PbZrO3 (Pba2, No. 32) was studied in DFT-r2SCAN, where its stiffness matrix element C44 equals 49.5 GPa, its stiffness matrix element C55 equals 59.3 GPa and its stiffness matrix element C66 equals 76.1 GPa. YCoF6 (C2) was studied in r2SCAN+U, where its convex hull distance ΔE_hull equals 68 meV per atom and its mass density equals 3.92 g/cm3. C4H18Cl4CoN8O4 (P21/c) was studied in r2SCAN+rVV10, where its Bader partial charge averaged over Co sites equals 1.30 e, its Bader partial charge averaged over C sites equals 1.94 e, its Bader partial charge averaged over O sites equals -1.26 e, its Bader partial charge averaged over N sites equals -1.32 e, its Bader partial charge averaged over H sites equals 0.53 e and its Bader partial charge averaged over Cl sites equals -0.73 e. CaY2Bi2 (P4/mbm, No. 127) was studied in r2SCAN+rVV10, where its intensity reflection coefficient at 450 nm equals 39 %, its intensity reflection coefficient at 550 nm equals 39 %, its intensity reflection coefficient at 633 nm equals 40 % and its intensity reflection coefficient at 650 nm equals 41 %. Within DFT-HSE06, Ce8TiS17 (C2/m, No. 12) is found to have a calculated minimum direct energy gap of 0.39 eV. Within DFT-PBEsol, BaMn2Sn2 (I4/mmm, No. 139) (shear strain of +0.75% between the [100] and [001] directions) (remark: doubtful: a reported test of magnetic order or of stability may not show what is said of it) is found to have a min. optical phonon freq. at Γ (imag. as negative) of 27.75 cm⁻¹. CaO2 (Pna21, No. 33) ((001) plane strained biaxially by -3%) was studied in vdW-DF-cx, where its E_strained − E_unstrained equals 11.96 meV per atom and its avg. in-plane stress (+ = tension) equals -5.018 GPa. Within DFT-r2SCAN, Ti6GeSi2 (P-62m, No. 189) is found to have a N(EF) of 0.57 per eV per atom. Within DFT-r2SCAN, Zr3BP (Cmcm, No. 63) is found to have a per-atom electron population of the occupied Zr(4d) states of 3.0, a Zr 4d-band center vs. EF (occupied states) of -1.96 eV, a per-atom electron population of the occupied B(2p) states of 2.5, a B 2p-band center vs. EF (occupied states) of -1.90 eV, a per-atom electron population of the occupied P(3p) states of 3.8 and a P 3p-band center vs. EF (occupied states) of -3.66 eV. Within HSE06, as a correction to r2SCAN+rVV10, wurtzite-derived Zn3WN4(010) surface is found to have a surface ionisation energy calculated with HSE06 of 6.19 eV and a depth of the HSE06 conduction band edge below the vacuum level at the most stable surface of 2.32 eV. Within DFT-HSE06, AgIrCl6 (C2, No. 5) is found to have a size of the largest magnetic moment inside any iridium atomic sphere of 0.59 μB, a size of the largest magnetic moment inside any silver atomic sphere of 0.37 μB and a size of the largest magnetic moment inside any chlorine atomic sphere of 0.13 μB. Within PET-OMat-S (machine-learned potential), Nb2RuCo3 (R-3m) is found to have a GH of 98.33 GPa, an aggregate Young's modulus Y (VRH) of 257.3 GPa, an elastic stiffness constant C11 of 353.8 GPa, an elastic stiffness constant C12 of 148.1 GPa, an elastic stiffness constant C13 of 160.7 GPa and an elastic stiffness constant C33 of 370.0 GPa. Sc4Co3Al16 (P4/mmm) was studied in DFT-r2SCAN, where its free-carrier plasma frequency equals 2.59 eV, its root-mean-square Fermi velocity equals 4.21 ×10⁵ m/s, its resistivity–mean free path product (ρλ) equals 33.8 ×10⁻¹⁶ Ω m², its smallest principal plasma frequency equals 1.56 eV, its maximum Drude plasma frequency equals 2.97 eV and its ρλ product along the best axis equals 27.0 ×10⁻¹⁶ Ω m². Sr2CuAu4Zn3 (P-4m2, No. 115) was studied in DFT-r2SCAN, where its cell volume per atom equals 20.9 Å³/atom. CrPt4 (P-1, No. 2) ((100) plane strained biaxially by -3.6%) was studied in PBEsol+SOC, where its mean density of states in a window of roughly ±0.4 eV centred on EF equals 1.121 states/eV per atom, its maximum spin magnetic moment on a single atom equals 2.049 μB and its maximum magnitude of the site-projected orbital moment equals 0.118 μB. CaO (F-43m, No. 216) was studied in AFQMC, where its bulk modulus B0 equals 77 GPa. Experimentally, CaO (Fm-3m) has a bulk modulus of 114 GPa. SrNiBN (P4/nmm, No. 129) was studied in DFT-r2SCAN, where its rigidity modulus equals 63 GPa and its Young's modulus equals 160 GPa. La5B2O2N4 (C2/m) was studied in DFT-r2SCAN, where its bulk modulus B0 equals 136 GPa. Within the study of a defect (r2SCAN, against HSE06's band edges), interstitial Ag in Ca3SbBO3 (P63/mmc) is found to have a defect formation energy at mid-gap under the most favorable growth conditions of 1.88 eV and an interstitial E_f at EF = Eg/2 (elemental chemical potential) of 1.88 eV. YCoAl2 (Cmcm, No. 63) was studied in DFT-r2SCAN, where its calculated band gap equals 0.00 eV. Within GLLB-SC, PbSnSSe (R3m, No. 160) (remark: doubtful: the gap is so narrow that the bands may be inverted) is found to have an average electron effective mass of 0.11 m_e. A fluorine vacancy (VF) in BaZnGaF7 (P21/c, No. 14) (Wyckoff 4e, x = 0.02, y = 0.52, z = 0.73) was studied in DFT-HSE06 (remark: further charges may be stable), where its ε(-1/+1) − Ev equals 5.44 eV and its Ec − ε(-1/+1) equals 1.97 eV. YMgScSe4 (Imma, No. 74) was studied in r2SCAN+rVV10, where its isochoric specific heat capacity (298 K) equals 0.347 kJ/(kg K). Within DFT-r2SCAN, Lu (P63/mmc) (remark: metallic, and in good metals electrons carry most of the heat) is found to have a κe (Wiedemann–Franz, 300 K) of 15 W/m-K, a Pugh's ratio B/G of 1.33, a speed of longitudinal sound waves of 3.13 km s⁻¹, a vt of 1.92 km s⁻¹, an average sound speed v_avg of 2.12 km s⁻¹, a Debye temp. of 205 K and a minimal lattice thermal conductivity (k_min) of 0.41 W/m-K. Experimentally, Lu (P63/mmc) has a longitudinal speed of sound of 2.765 km/s (293 K), a transverse speed of sound of 1.574 km/s (293 K) and a Debye temperature of 185 K (from elastic constants, at 0 K). Within DFT-r2SCAN, Al2SSe2 (Cc, No. 9) ((010) plane strained biaxially by +1%) is found to have a min. optical phonon freq. at Γ (imag. as negative) of 73.15 cm⁻¹, a mean electronic dielectric constant ε∞ of 4.943 and a directionally averaged long-wavelength refractive index of 2.223. Within r2SCAN + SOC, positive charge carriers (holes) in AgGe2BO6 (C2/c, No. 15) (remark: The holes are so heavy that they may hop rather than move in bands, which the calculation assumes) is found to have a maximum S²σ/τ at 300 K of 5.2 ×10¹⁰ W/(m K² s), a maximum S²σ/τ at 600 K of 4.7 ×10¹⁰ W/(m K² s) and a maximum S²σ/τ at 900 K of 4.0 ×10¹⁰ W/(m K² s). Within r2SCAN+rVV10, SiO2(10-10) (P3221)/AlN(10-10) (P63mc), lattice match 2 is found to have a closest atomic contact across the interface of 1.73 angstrom. Ca2NiSn2 (Pmmn, No. 59) was studied in DFT-r2SCAN, where its worst-axis resistivity scaling figure of merit ρ0 × λ equals 98.1 ×10⁻¹⁶ Ω m². Gd3Co2Ge4 (C2/m) was studied in DFT-r2SCAN, where its per-atom electron population of the occupied Gd(5d) states equals 2.3, its Gd 5d-band center vs. EF (occupied states) equals -2.62 eV, its per-atom electron population of the occupied Gd(4f) states equals 7.0, its Gd 4f-band center vs. EF (occupied states) equals -5.17 eV, its per-atom electron population of the occupied Co(3d) states equals 7.9 and its Co 3d-band center vs. EF (occupied states) equals -2.09 eV. Within N12, LuPdSi (P63/mmc, No. 194) is found to have a GH of 66.46 GPa, an aggregate Young's modulus Y (VRH) of 170.5 GPa, an elastic stiffness constant C11 of 262.4 GPa, an elastic stiffness constant C12 of 112.3 GPa, an elastic stiffness constant C13 of 90.41 GPa and an elastic stiffness constant C33 of 139.6 GPa. Fe5Ir7 (Cmmm) was studied in DFT-r2SCAN, where its bulk modulus B0 equals 263 GPa. Sc5Ru4Ir (P4/mmm) was studied in DFT-r2SCAN, where its bare Drude plasma energy equals 6.67 eV, its minimum Drude plasma frequency over polarization directions equals 6.31 eV, its lowest plasmon energy equals 11.39 eV, its total solar absorptance of an opaque surface equals 39 %, its visible transmittance T_vis at a film thickness of 10 nm equals 37 % and its width of the hyperbolic region equals 0.00 eV.